Formula & Symmetry & Functional & Remark & Net magnetic moment [μB/formula unit] \\
\hline
NbPd3Te3 & Amm2 & r2SCAN+rVV10 & - & 0.00 \\
Al3BC & P63cm & DFT-r2SCAN & - & 0.00 \\
YAg$_6$Zn$_6$ & Immm & DFT-r2SCAN & - & 0.00 \\
MgBe$_2$As$_2$ & P-3m1 & DFT-r2SCAN & - & 0.00 \\
strontium hydride & Fm-3m & DFT-r2SCAN & - & 0.00 \\
MnSF & P3m1 & DFT-HSE06 & not the ground state & 4.00 \\
Tl$_2$AgCuF$_6$ & Fm-3m & DFT-r2SCAN & - & 0.00 \\
TiCoRuZn & P4mm & DFT-r2SCAN & - & 0.00 \\
RbTh2Se6 & Immm & DFT-r2SCAN & - & 0.00 \\
HoOH & F-43m & PBEsol+SOC & other calculations of this phase find no net moment & 3.87 \\
silicon diselenide & R3 & DFT-r2SCAN & - & 0.00 \\
MnWCl$_7$ & P4$_2$/mmc & r2SCAN+U & - & 0.00 \\
Na$_6$CuS$_4$ & P6$_3$mc & SOGGA & another spin order may be lower & 0.92 \\
Li2Pd & I4/mmm & DFT-PBEsol & - & 0.00 \\
CaFe$_6$Al$_6$ & Immm & DFT-r2SCAN & - & 11.84 \\
BaSb$_2$Fe$_2$O$_7$ & R32 & PBE+U & - & 0.00 \\